Calculated properties

We ran r²SCAN on HfZrRh (Cmcm) and found that its energy above hull is 15 meV/atom, its cohesive energy is 6.45 eV/atom, its states at Fermi level is 0.69 per eV per atom, its unenhanced Sommerfeld coefficient is 4.86 mJ/(mol K²), its density is 10.91 g/cm³ and its formation energy with spin-orbit coupling is -0.621 eV/atom.
We ran PBEsol+DMFT on the Co1 Ge1 Ni1 (10-10) surface (P-62m) (5.7 Å thick) and found that its electronic heat capacity coefficient γ is 33.72 mJ/(mol K²).
When Ba1 Cu10 La1 (Pmmm) is calculated with r²SCAN, the energy above hull is 40 meV/atom, the cohesive energy is 3.79 eV/atom, the states at Fermi level is 0.48 per eV per atom, the unenhanced Sommerfeld coefficient is 13.7 mJ/(mol K²) and the density is 7.84 g/cm³.
When Ag6 F12 Pt1 (R-3) is calculated with r²SCAN, the vibrational entropy (50 K) is 104 J/(mol K), the vibrational entropy (100 K) is 256 J/(mol K), the vibrational entropy (200 K) is 492 J/(mol K), the vibrational entropy (298 K) is 657 J/(mol K), the vibrational entropy (600 K) is 969 J/(mol K) and the vibrational entropy (1000 K) is 1208 J/(mol K).
We ran r²SCAN on V3GeC2 (P63/mmc) and found that its energy above hull is 33 meV/atom, its cohesive energy is 6.06 eV/atom, its states at Fermi level is 0.70 per eV per atom, its unenhanced Sommerfeld coefficient is 9.84 mJ/(mol K²) and its density is 6.37 g/cm³.
We ran r²SCAN on non-crystalline Ni0.5W0.5 (remark: a learned potential made the glass) and found that its states at Fermi level is 0.84 per eV per atom and its bare Sommerfeld coefficient is 2.4 ×10⁻⁴ k_B/K per atom.
We ran r²SCAN+rVV10 on CrN2Se2 (C2/m) and found that its energy above hull is 59 meV/atom, its cohesive energy is 4.13 eV/atom, its states at Fermi level is 0.08 per eV per atom, its unenhanced Sommerfeld coefficient is 0.95 mJ/(mol K²) and its density is 3.92 g/cm³.
When Ga3 Ir4 V1 (I4/mmm) is calculated with r²SCAN, the energy above hull is 52 meV/atom, the cohesive energy is 5.70 eV/atom, the states at Fermi level is 0.21 per eV per atom, the unenhanced Sommerfeld coefficient is 4.00 mJ/(mol K²), the density is 15.38 g/cm³ and the formation energy with spin-orbit coupling is -0.463 eV/atom.
We ran r²SCAN on GdNiSb (F-43m) and found that its vibrational entropy (50 K) is 11.7 J/(mol K), its vibrational entropy (100 K) is 40.5 J/(mol K), its vibrational entropy (200 K) is 84.6 J/(mol K), its vibrational entropy (298 K) is 112.8 J/(mol K), its vibrational entropy (600 K) is 164.1 J/(mol K) and its vibrational entropy (1000 K) is 202.2 J/(mol K).
When Mo1 Sc2 Si2 (P4/mbm) is calculated with r²SCAN, quasi-harmonic to first order, at constant pressure, with the electrons' part, if any, the heat capacity at constant pressure at 300 K by r2SCAN is 113.0 J/(mol K).
We ran r²SCAN+rVV10 on Ag3 Br6 I2 Pt1 (C2/m) and found that its energy above hull is 39 meV/atom, its cohesive energy is 2.60 eV/atom, its states at Fermi level is 0.59 per eV per atom, its unenhanced Sommerfeld coefficient is 16.6 mJ/(mol K²), its density is 6.25 g/cm³ and its formation energy with spin-orbit coupling is -0.315 eV/atom.
When Ag2Au5Ge2 (P-1) is calculated with r²SCAN, the energy above hull is 122 meV/atom, the cohesive energy is 3.33 eV/atom, the states at Fermi level is 0.21 per eV per atom, the unenhanced Sommerfeld coefficient is 4.41 mJ/(mol K²), the density is 13.61 g/cm³ and the formation energy with spin-orbit coupling is 0.071 eV/atom.